Tc2ZnSi2 (I4/mmm) by PBEsol -> unit cell volume 131.3 Å³, number of formula units Z 2
NiSbS4 (P2/m) by PET-OMat-S (machine-learned potential) (remark: doubtful: it relaxed to a cell whose proportions differ from the given one's by over 8%) -> unit cell volume 128.1 Å³, number of atoms in the cell 6
WSnS2Se2 (P-3m1) by r2SCAN+rVV10 -> unit cell volume (Z = 1) 131.7 Å³
TiPt2Ni (P4/mmm) by LDA -> volume of the unit cell (Z = 1) 53.74 Å³, volume per atom 13.44 Å³
RaAuH3 (P4/mbm) by r2SCAN -> unit-cell volume (10 atoms) 153.8 Å³
La4BBrCl4 (C2/m) by PET-MAD-S 1.6 (machine-learned potential) -> cell volume V 618.1 Å³, number of formula units Z 2
U3Si2C2 (I4/mmm) by r2SCAN -> conventional cell volume 236.6 Å³, number of atoms in the cell 14
MgB16N16 (P-6m2) by r2SCAN -> volume of the conventional unit cell 651.4 Å³, number of formula units Z 1, volume per atom 19.74 Å³